First-principles data

[r2SCAN] Ta2NbMoC3 (space group R3m, #160): room-temperature resistivity = 67.5 μΩ cm
[r2SCAN] TaNbCo (space group Fmmm): reflectivity at 450 nm = 57 %, reflectivity at 550 nm = 59 %, reflectivity at 633 nm = 62 %, reflectivity at 650 nm = 62 %